* tetragonal Rh2CrSi [I4/mmm, no. 139]: r2SCAN silicon electric field gradient (V_zz) -0.22 ×10²¹ V/m², Si quadrupolar asymmetry parameter η_Q 0.00
* tetragonal Ca2LaY [P4mm, no. 99]: r2SCAN Ca 3d partial density of states at the Fermi level per eV per Ca atom 0.34, La 5d partial density of states at the Fermi level per eV per La atom 0.87, La 4f partial density of states at the Fermi level per eV per La atom 0.057, Y 4d partial density of states at the Fermi level per eV per Y atom 0.49
* triclinic C16H22Br2N2 [P-1, no. 2]: r²SCAN+rVV10 hole effective mass m_h* at 14° to the [01−1] axis 2.3 m_e, hole effective mass m_h* at 19° to the [011] axis 11 m_e, m_h at 10° to the (100) plane normal 20 m_e
* orthorhombic Ta3Nb2B6 [Cmmm, no. 65]: r2SCAN C11 584 GPa, C12 137 GPa, C13 181 GPa, C22 592 GPa, C23 165 GPa, C33 518 GPa
* rhombohedral MgSnCu3Ag [R3m, no. 160]: r2SCAN DOS within ~0.2 eV of E_F 0.150 states/eV per atom
* orthorhombic ordered Ta0.5Nb0.5MoCN [Pmm2, no. 25]: r2SCAN volume per atom 10.6 A^3/atom
* trigonal Li2GeF6 [P-31m, no. 162], with the lattice vectors of Li2PbF6: HSE06+BSE binding energy of the first direct exciton 2.953 eV, lowest bright exciton energy 5.844 eV, refractive index n at 589 nm with electron-hole interaction 1.488
* tetragonal ordered CaGa3.5Al0.5 [P-4m2, no. 115]: r2SCAN real relative permittivity (n² − k²) at 633 nm 7.1, Im(ε) at 633 nm 34
* tetragonal ordered BeSn0.5Ge0.5As2 [I-4, no. 82]: r2SCAN vibrational free energy F_vib at T = 50 K 46 meV/atom, vibrational free energy F_vib at T = 100 K 43 meV/atom, vibrational free energy F_vib at T = 200 K 28 meV/atom, vibrational free energy F_vib at T = 600 K -109 meV/atom, vibrational free energy F_vib at T = 1000 K -317 meV/atom
* Ti2CoPt9 [P4/mmm]: r2SCAN ⟨q_Bader⟩(Ti) 1.70 e, ⟨q_Bader⟩(Co) 0.77 e, ⟨q_Bader⟩(Pt) -0.46 e
* monoclinic WO3 [P21/c, no. 14], S substituting for O, Wyckoff position 4e (0.22, 0.04, 0.51), at the chemical potential limit most favorable to the defect: r²SCAN with HSE06 band edges (remark: further charges may be stable) E_form at the VBM (q = +4) -7.58 eV, E_form at the VBM (q = +3) -4.88 eV, E_form at the VBM (q = +2) -2.78 eV
* monoclinic Ti27CuP16 [Cm, no. 8]: r2SCAN Ti 3d electron count per atom (filled states) 3.0, DOS-weighted average of E − E_F over occupied Ti 3d states -1.84 eV, Cu 3d electron count per atom (filled states) 9.6, DOS-weighted average of E − E_F over occupied Cu 3d states -4.00 eV, P 3p electron count per atom (filled states) 3.9, DOS-weighted average of E − E_F over occupied P 3p states -4.17 eV
* orthorhombic CdZn2S3 [Imm2, no. 44]: r2SCAN theoretical energy band gap 2.14 eV
* monoclinic SrGeIrO5 [C2/c, no. 15]: r2SCAN bandgap calculated with spin–orbit coupling (SOC) 0.00 eV
* monoclinic Ca3UZr2P6 [C2/m, no. 12]: r2SCAN bandgap calculated with spin–orbit coupling (SOC) 0.00 eV
* NiPtSi2 [Pmc21]: r2SCAN mass per unit volume 9.54 g/cm3, energy relative to competing phases 8 meV/atom, total DOS at the Fermi energy 0.22 per eV per atom
* orthorhombic La2RhAuCd4 [Amm2, no. 38]: r2SCAN La 5d partial density of states at the Fermi level per eV per La atom 0.75, La 4f partial density of states at the Fermi level per eV per La atom 0.088, Rh 4d partial density of states at the Fermi level per eV per Rh atom 0.33, Au 5d partial density of states at the Fermi level per eV per Au atom 0.041, Cd 4d partial density of states at the Fermi level per eV per Cd atom 0.007
* ErReB4 [Pbam]: r2SCAN (remark: 4f levels left out) theoretical energy band gap 0.00 eV
* orthorhombic KPO2F2 [Pnma, no. 62], As substituting for P, sublattice concentration 1/4: PBEsol+D3(BJ) (remark: doubtful: it includes the strain energy of another functional's geometry) substitutional energy 4.25 eV
* orthorhombic RbK2IrO2 [Pnnm, no. 58]: r2SCAN magnetic moment 0.00 μB/atom
* tetragonal AgHg2BSe4 [I-4, no. 82], conduction electrons: r²SCAN + SOC (remark: The undoped crystal's own electrons and holes change the coefficient by 10 μV/K or more up to 10¹⁸ per cm³ at 600 K and up to 10¹⁹ at 900 K, and the second set's often at heavier doping and lower temperature too. Those values hang on the gap, and on giving electrons and holes the same relaxation time. r2SCAN usually makes a gap too narrow. HSE06 gives these bands a gap of 0.59 eV) maximum PF/τ at 300 K 0.64 ×10¹⁰ W/(m K² s), maximum PF/τ at 600 K 3.4 ×10¹⁰ W/(m K² s), maximum PF/τ at 900 K 10 ×10¹⁰ W/(m K² s)
* rhombohedral InSiTe [R-3m, no. 166], Si vacancy: r²SCAN+rVV10 with HSE06 band edges (remark: further charges may be stable) ZPL of the conduction-band-to-defect transition (initial charge state -1) 0.52 eV, relaxation energy E_rel (electron capture, initial charge -1) 0.11 eV, mean phonon energy E_ph for capture of an electron by the -1 charge state 20 meV, lower bound on the HR factor for electron capture at charge -1 5.5, configuration-coordinate crossing-point barrier for electron capture by the -1 charge state 0.39 eV, luminescence band maximum for radiative capture of an electron by the defect with charge -1 0.41 eV
* C10H18Cu2N4O10 [P-1]: r²SCAN+rVV10 E_form -0.63 eV per atom
* rhombohedral Li2MnTeO6 [R3, no. 146], ↑↑ spin arrangement: HSE06 highest spin magnetic moment among all atomic sites 2.932 Bohr magnetons
* Zr2NbC2 [C2/c], on the lattice of Ta2NbC2: HISS DOS within ~0.2 eV of E_F 0.356 states/eV per atom
* Ba2YZrO6 [C2/m], +0.75% biaxial strain in the (010) plane: OFR2 DOS within ~0.2 eV of E_F 1.020 states/eV per atom
* NiAs-type NiBi [P63/mmc]: r2SCAN wavelength of the dip in R(λ) 530 nm, dip reflectivity R_dip 52 %
* BaLaMnS4 [Cmcm]: r2SCAN nearest-neighbour bond length d(Mn–S) 2.34 Å, nearest-neighbour bond length d(La–S) 2.87 Å, nearest-neighbour bond length d(Ba–S) 3.00 Å
* Rb3W2Cl9 [P63/mmc], (10-11) surface, ending in Cl over Rb: r²SCAN+U+rVV10 theoretical E_g,surf 3.30 eV
* SnIrS [P21/c], at 600 K: r2SCAN lattice thermal conductivity 4.8 W m⁻¹ K⁻¹, monoisotopic lattice thermal conductivity 4.9 W m⁻¹ K⁻¹, lattice contribution to the thermal conductivity with 100 nm grains 3.1 W m⁻¹ K⁻¹, phonon thermal diffusivity 2.3 mm²/s, isochoric volumetric heat capacity 2.13 MJ/(m³ K), heat-capacity-weighted anharmonic linewidth-to-frequency ratio in percent 1.3
* monoclinic Hg2P2Se6 [C2/c, no. 15], self-localized electron: r²SCAN+rVV10 (remark: no self-trapped carrier was found) self-trapping energy 0.00 eV
* stannite-type Cu2ZnGeS4, 300 K: r2SCAN median free path ℓ of the phonons that carry heat 170 nm, median group velocity v_g of the heat carriers 2.8 km s⁻¹, median τ of heat-carrying phonons 60 ps